Calculated properties

Crystal & Space group & Method & Remark & Result \\
\hline
orthorhombic Ti2TaVGe2 (titanium tantalum vanadium germanide) & Immm & SG4 & - & unit cell volume (12 atoms) 187.0 Å³; volume per atom 15.58 Å³ \\
orthorhombic WAs (tungsten arsenide) & Pnma & DFT (r2SCAN) & - & unit cell volume 130.5 Å³; number of formula units Z 4 \\
trigonal LuScCCl2 & P3m1 & r²SCAN+rVV10 & - & volume of the unit cell 95.25 Å³; number of formula units Z 1 \\
monoclinic HfSnO4 (hafnium tin oxide) & P21/m & PET-OMat-S (machine-learned potential) & - & conventional cell volume (Z = 2) 143.6 Å³ \\
KNaMnF4 & Amm2 & DFT (PBEsol) & - & cell volume V (Z = 2) 215.4 Å³ \\
tetragonal UCuC2 (uranium copper carbide) & P4/nmm & hybrid DFT (HSE06) & doubtful & cell volume V 94.19 Å³; number of formula units Z 2 \\
orthorhombic CuAg intermetallic & Pmmn & EAM (force field) & - & unit cell volume 59.72 Å³; number of atoms in the cell 4 \\
Lu2CI2 & R-3m & rev-vdW-DF2 & - & unit cell volume (hexagonal axes) 377.4 Å³; number of atoms in the cell 15; volume per atom 25.16 Å³ \\